Na2CoSiO4 in Pc by r2SCAN+U => overpotential for the oxygen evolution reaction (OER) 0.90 V, ΔG_O* − ΔG_OH* 2.13 eV, OH* binding free energy ΔG_OH 0.43 eV, absolute deviation of ΔG_O − ΔG_OH from 1.6 eV 0.53 eV
KNiPO4 in Pna21 by r2SCAN+U => overpotential for the oxygen evolution reaction (OER) 1.04 V, ΔG_O* − ΔG_OH* 2.27 eV, OH* binding free energy ΔG_OH 1.66 eV, absolute deviation of ΔG_O − ΔG_OH from 1.6 eV 0.67 eV